| Compound | Symmetry | Theory | Remark | Total spin moment [μB per formula unit] |
|---|---|---|---|---|
| layered LiRhO2 | R-3m | r²SCAN | - | 0.00 |
| GaCr3H | Pm-3m | PBEsol | - | 0.7 |
| FeRuPr2Si2 | P-4m2 | PBEsol | doubtful; other calculations of this phase find no net moment | 4.08 |
| Fe2RuCa3O9 | P-3m1 | HSE06 | another spin order may be lower | 11.99 |
| In3ScO6 | R-3 | r2SCANh | - | 0.00 |
| FeNiLa2O6 | C2/m | PBE+U | - | 0.00 |
| Al5As3S3 | Cm | r2SCAN+rVV10 | - | 0.00 |
| ZrCoBi | F-43m | r²SCAN | - | 0.00 |
| GaMnAg2Se4 | I-4 | r2SCAN+rVV10 | - | 4.0 |
| Y3CoAl | C2/m | r²SCAN | - | 0.00 |
| Zn2Ni3Hf2 | R-3m | r²SCAN | - | 0.47 |
| CuMn4Rb3P4 | Amm2 | r²SCAN | - | 0.00 |